First-principles data

r²SCAN+U+rVV10 gives KVAsI6 (space group P312) a minimum V–I interatomic distance of 2.85 Å, a minimum As–I interatomic distance of 2.87 Å and a minimum K–I interatomic distance of 3.42 Å. r²SCAN+U gives CuFeO3 (space group R-3) a minimum Fe–O interatomic distance of 1.93 Å and a minimum Cu–O interatomic distance of 1.97 Å. r2SCAN gives Nb2Fe3Ni (space group R-3m) a closest Fe–Fe contact distance of 2.40 Å, a minimum Fe–Ni interatomic distance of 2.43 Å and a minimum Nb–Ni interatomic distance of 2.81 Å. r2SCAN predicts that Y3CSb (space group Cmmm) has a minimum Y–C interatomic distance of 2.42 Å and a minimum Y–Sb interatomic distance of 3.34 Å.